With r2SCAN+U, we obtain for Cs$_3$Co$_2$Fe$_2$O$_8$ (P2) a magnetic moment per formula unit of 1.00 μB.
Calculations on Re2SSeTe2 (No. 160) with PBEsol+SOC yield a magnetic moment of 0.04 μB/formula unit.
With r2SCAN+rVV10, we obtain for CdBe3S4 (I-42m) a magnetic moment of 0.00 μB per formula unit.
Calculations on Na$_3$CeY$_2$S$_6$ (C2/m) with r²SCAN yield a total spin moment per formula unit of 1.00 μB.
Calculations on MoFe3Al6Si2 (P4/mmm) with r²SCAN yield a net moment per formula unit of 0.00 μB.
With LDA, we obtain for Hf$_5$MoCo$_4$ (P4/mmm) (remark: another spin order may be lower) a net magnetisation of 1.07 μB per formula unit.
With r²SCAN, we obtain for TbCuS2 (P21/c) (remark: 4f moments left out) a total spin moment per formula unit of 0.00 μB.
Calculations on anti-K2NiF4-type Ba$_4$Sb$_2$O with r2SCAN+rVV10 yield a net moment per formula unit of 0.00 μB.
With vdW-DF3-opt2, we obtain for Sc$_2$SnTe$_4$ (R$\bar{3}$m) a net moment per formula unit of 0.00 μB.
Calculations on NaCu$_2$VSe$_4$ (P$\bar{4}$2m) with r²SCAN yield a total spin moment of 0.00 μB/formula unit.
With HSE, we obtain for NaZnP (P4/nmm) a magnetic moment of 0.00 μB per formula unit.
With r²SCAN, we obtain for Rb$_2$CrTe$_2$ (Ibam) a total spin moment per formula unit of 4.0 μB.
Calculations on MnFe$_2$F$_8$ (Fmmm) with r2SCAN+U yield a net magnetisation of 0.00 μB per formula unit.
Calculations on Fe$_5$O$_6$F$_2$ (C2) with r2SCAN+U yield a magnetic moment of 4.00 μB/formula unit.
With r²SCAN, we obtain for MnFeSn$_4$ (P4/nbm) a total spin moment of 0.00 μB/formula unit.
Calculations on Nb$_3$C$_2$ (Fddd) with r2SCAN+rVV10 yield a net moment of 0.00 μB/formula unit.
Calculations on Li3Pd2Bi2 (R3m) with r²SCAN yield a net moment of 0.00 μB/formula unit.
With WC, we obtain for MnAgGa2 (P4/mmm) (remark: other calculations of this phase find no net moment) a magnetic moment of 2.15 μB/formula unit.
Calculations on CaY$_2$Au$_6$ (I4/mmm) with r²SCAN yield a total spin moment per formula unit of 0.00 μB.
Calculations on Ca$_2$MnTeO$_6$ (Fm$\bar{3}$m) with r²SCAN (remark: not the ground state) yield a magnetic moment of 5.0 μB/formula unit.
Calculations on Ba3ScTi2O8 (P-3m1) with r2SCAN+U yield a magnetic moment of 1.00 μB per formula unit.
Calculations on La$_{12}$Ni$_6$Pb (Im$\bar{3}$) with r²SCAN yield a magnetic moment of 0.00 μB/formula unit.
Calculations on InPuVCl$_6$ (P$\bar{3}$1c) with r2SCAN+U yield a net magnetic moment per f.u. of 0.00 μB.
With r²SCAN, we obtain for MnPt$_4$Al$_3$ (I4/mmm) a magnetic moment of 0.00 μB/formula unit.